With HSE06+D3, we obtain for CuSiO3 (Pmma, #51) a bulk modulus calculated with the HSE06 hybrid functional of 58 GPa, a modulus of rigidity from HSE06 of 33 GPa and an E (HSE06) of 83 GPa.